formula  symmetry  system  experiment  theory  remark  result
Nb3V2CN4  P3m1  substitutional tantalum on the niobium site (site 1 of 3), 1 in 12  -  r²SCAN+SOC  -  substitutional energy -0.04 eV
LiBaP  P63/mmc  -  -  r²SCAN+rVV10  -  11 component of the elastic stiffness tensor in Voigt notation 88.6 GPa; 12 component of the elastic stiffness tensor in Voigt notation 19.0 GPa; 13 component of the elastic stiffness tensor in Voigt notation 25.7 GPa; 33 component of the elastic stiffness tensor in Voigt notation 71.6 GPa; 44 component of the elastic stiffness tensor in Voigt notation 33.7 GPa
La6CuAu5  Immm  -  -  DFT (r2SCAN)  -  Au 5d orbital occupancy per atom 9.5; Au 5d-band center vs. EF (occupied states) -4.89 eV
Ag2Pd(NO2)4  P2_1/c  -  -  DFT (r2SCAN)  -  E_above_hull 71 meV per atom; cohesive energy Ec 3.68 eV per atom; D_calc 4.24 g/cm³
CsPa2O6  Fd-3m  -  -  DFT (r2SCAN)  -  Pa local moment 0.04 Bohr magnetons; O local moment 0.15 Bohr magnetons
RhPt12Sn3  P4/mmm  -  -  DFT (r2SCAN)  -  avg. Bader charge (Rh) 0.35 e; avg. Bader charge (Pt) -0.34 e; avg. Bader charge (Sn) 1.24 e
K2Sn(NH2)6  R-3  -  -  DFT (r2SCAN)  -  mean on-site force constant Φii of K 42 N/m; mean on-site force constant Φii of Sn 355 N/m; mean on-site force constant Φii of N 554 N/m; mean on-site force constant Φii of H 255 N/m
Ti7MoN8  P4/mmm  -  -  DFT (r2SCAN)  -  D_calc 5.89 g/cm³; E_compound − E_competing phases 46 meV per atom; cohesive energy Ec 6.52 eV per atom; Fermi-level density of states 0.43 per eV per atom
Zn3As2  P42/nmc  -  formation enthalpy -136 kJ/mol  revPBE+D3  -  E_f -0.02 eV per atom
Pa2CH2  P-3m1  -  -  DFT (r2SCAN)  -  spectral position of the reflectivity minimum 510 nm; reflectivity at the dip 36 %
spinel Sn3N4  Fd-3m  -  -  r²SCAN+D4  -  E_f 0.00 eV per atom
Y3Pd8Ag  R3m  -  -  DFT (r2SCAN)  -  Y 4d orbital occupancy per atom 1.9; Y 4d-band center vs. EF (occupied states) -2.65 eV; Pd 4d orbital occupancy per atom 9.3; Pd 4d-band center vs. EF (occupied states) -2.94 eV; Ag 4d orbital occupancy per atom 9.8; Ag 4d-band center vs. EF (occupied states) -4.56 eV
CaCdPH  P6_3mc  -  -  hybrid DFT (HSE06)  -  calculated Eg 1.88 eV
La5Pt2Ag  I4/mcm  -  -  DFT (r2SCAN)  -  E_f -0.72 eV per atom
CuMg4Zn12Be2AlTe20  I-4  -  -  DFT (r2SCAN)  -  modulus of rigidity (G) 23 GPa; Young's modulus 59 GPa
TiNb3Ir4  P4/mmm  -  -  DFT (r2SCAN)  -  mean Bader atomic volume of titanium 8.3 Å³; mean Bader atomic volume of niobium 12.9 Å³; mean Bader atomic volume of iridium 19.4 Å³
BaSbO2Cl  Cmcm  substitutional tellurium on the antimony site, in the growth that favours it most  -  r²SCAN with HSE06 band edges  further charges may be stable  formation energy with the Fermi level at midgap 1.12 eV
rock salt YN  -  -  -  AMSET (on HSE06's bands)  -  μe in the photodiode 472.0 cm² V⁻¹ s⁻¹; mobility μp of holes in the photodiode material 144.9 cm² V⁻¹ s⁻¹
YSc2GaN4  R3m  neutral Y-on-Sc antisite (site 3 of 4), 48-atom cell, from the pure elements  -  DFT (r2SCAN)  -  E_f 0.56 eV
Co2NbSi2  I4/mmm  -  -  hybrid DFT (HSE06)  -  lowest ω_opt(Γ) (< 0 if imaginary) 151.0 1/cm
In2GeCl2Br2  Immm  -  -  rVV10  -  D_calc 4.190 g/cm³; avg. NN distance rNN 2.869 angstrom; lattice parameter along the a axis 4.055 angstrom; cell length b 7.006 angstrom; length of lattice vector c 14.87 angstrom; Ge-site bond length averaged over the 6 nearest neighbours 2.755 angstrom
CoNiSi4  P4/mmm  -  -  the RPA on formation and cohesion (on r²SCAN's orbitals)  -  cohesive energy in the random-phase approximation 4.72 eV per atom
Sc2CrC3  Pbam  -  -  DFT (r2SCAN)  -  absorptive part of the interband relative permittivity at 0.5 eV 47; absorptive part of the interband relative permittivity at 0.75 eV 33; absorptive part of the interband relative permittivity at 1 eV 26; absorptive part of the interband relative permittivity at 1.25 eV 21; absorptive part of the interband relative permittivity at 1.5 eV 16; absorptive part of the interband relative permittivity at 2 eV 12
In2SbSe  P4/mmm  -  -  DFT (PBEsol)  -  modulus of rigidity (G) 29 GPa; Young's modulus 76 GPa
ZnInGaTe2Se2  C2  -  -  r²SCAN+rVV10  without LO-TO splitting  maximum zone-center phonon frequency (no LO-TO splitting) 237 1/cm
Rh4AuIn5  P4/mmm  -  -  DFT (r2SCAN)  -  first-neighbor distance r(Rh–In) 2.77 angstrom; first-neighbor distance r(Au–In) 2.97 angstrom
Co2Ta9S6  P-62m  -  -  DFT (r2SCAN)  -  absorptive part of the interband relative permittivity at 0.5 eV 32; absorptive part of the interband relative permittivity at 0.75 eV 22; absorptive part of the interband relative permittivity at 1 eV 21; absorptive part of the interband relative permittivity at 1.25 eV 21; absorptive part of the interband relative permittivity at 1.5 eV 21; absorptive part of the interband relative permittivity at 2 eV 19
MoS2Cl3  P2_1/c  neutral molybdenum on the chlorine site (site 3 of 3), 24-atom cell  -  r²SCAN+D3(BJ)  doubtful  total spin moment per cell 0.333 Bohr magnetons; largest atomic spin magnetic moment 0.962 Bohr magnetons
CeZr2MoO8  Cmmm  -  -  hybrid DFT (HSE06)  -  calculated Eg 1.64 eV
LaRhSn  P-62m  -  -  PBEsol+SOC  -  ρa(300 K) 120 micro-ohm cm; c-axis resistivity at 300 K 82 micro-ohm cm
Ca7TeBr12  R-3  -  -  r²SCAN+rVV10  -  E_above_hull 28 meV per atom; cohesive energy Ec 4.02 eV per atom; D_calc 3.36 g/cm³; formation enthalpy with spin-orbit coupling -2.229 eV per atom
Ruddlesden-Popper Rb2CdCl4  -  native chlorine interstitial  -  r²SCAN+rVV10 with HSE06 band edges  -  ZPL energy for electron capture by the 0 charge state 3.09 eV; relaxation energy for electron capture in charge state 0 1.83 eV; mean energy of the phonons coupled to electron capture by a center of charge 0 28 meV; lower-bound estimate of the Huang–Rhys parameter S for electron trapping in charge state 0 65.5; classical nonradiative multiphonon (NMP) barrier for electron capture in charge state 0 0.22 eV; Eem (radiative e⁻ capture, initial charge 0) 1.26 eV